Calculated properties

amorphous Te₀.₄₉Ge₀.₂₉As₀.₂₂ | r²SCAN+rVV10 (remark: a learned potential made the glass) | mass density 5.33 g/cm^3
CdIn₂GeP₄ (space group I-42m, tetragonal) | r²SCAN+rVV10 | ρ 4.69 g/cm^3 | signed distance to the hull of all other phases (positive above) 5 meV atom⁻¹ | cohesive energy 3.36 eV per atom
Tl₂W₃O₁₂ (space group C2/c, monoclinic) | r²SCAN+U | ρ 8.32 g/cm^3 | signed distance to the hull of all other phases (positive above) 64 meV atom⁻¹
TiNb2 (space group P21/m) | r²SCAN+rVV10 | ρ 7.37 g/cm^3 | signed distance to the hull of all other phases (positive above) 13 meV atom⁻¹ | cohesive energy 6.14 eV per atom | total DOS at the Fermi energy 1.29 per eV per atom
amorphous Si₀.₄₁Mg₀.₃₁Al₀.₂₈O₁.₅₅ | r²SCAN+rVV10 (remark: a learned potential made the glass) | mass density 2.75 g/cm^3
K₄SeSO₆ (space group P3m1, trigonal) | r²SCAN | ρ 2.734 g/cm^3 | ⟨d_NN⟩ 2.023 angstrom | a 6.047 angstrom | unit-cell edge length c 6.971 angstrom | average distance from S to its 3 nearest neighbors 1.532 angstrom | average distance from Se to its 3 nearest neighbors 1.691 angstrom
InGa2Zn (space group R-3m) | r²SCAN | ρ 6.763 g/cm^3 | ⟨d_NN⟩ 2.724 angstrom | a 3.353 angstrom | unit-cell edge length c 24.18 angstrom | avg. NN distance at the Zn site (12 neighbors) 3.002 angstrom
LaAg₂In (space group Fm-3m, cubic) | r²SCAN | ρ 8.35 g/cm^3 | signed distance to the hull of all other phases (positive above) 15 meV atom⁻¹ | cohesive energy 3.42 eV per atom | total DOS at the Fermi energy 0.36 per eV per atom
Sc₂WN₄ (space group I4/mmm, tetragonal) | r²SCAN | ρ 7.00 g/cm^3 | cohesive energy 6.30 eV per atom | total DOS at the Fermi energy 0.14 per eV per atom
MgMnGa (space group P2₁/m, monoclinic) | r²SCAN | ρ 4.80 g/cm^3
CaSc₅Mn₃ (space group P2/m, monoclinic) | r²SCAN | ρ 3.44 g/cm^3 | signed distance to the hull of all other phases (positive above) 158 meV atom⁻¹ | cohesive energy 3.46 eV per atom | total DOS at the Fermi energy 1.05 per eV per atom
FeS (space group P4/nmm) | GGA-PBEsol | ρ 4.57 g/cm^3 | signed distance to the hull of all other phases (positive above) -56 meV atom⁻¹ | total DOS at the Fermi energy 0.48 per eV per atom [lab value: density 4.3 g/cm³ (mackinawite, natural mineral, minor Ni, calculated from X-ray cell)]
CuMg(SO₄)₂ (space group P2₁/c, monoclinic) | r²SCAN+U | ρ 3.36 g/cm^3 | signed distance to the hull of all other phases (positive above) -11 meV atom⁻¹
MgNi2Ge2 (space group I4/mmm) | r²SCAN | ρ 6.31 g/cm^3
BaNi₅Sb₂ (space group Immm, orthorhombic) | r²SCAN | ρ 8.05 g/cm^3
Y₅V₂O₁₂ (space group P-1, triclinic) | r²SCAN+U | ρ 5.07 g/cm^3 | signed distance to the hull of all other phases (positive above) 10 meV atom⁻¹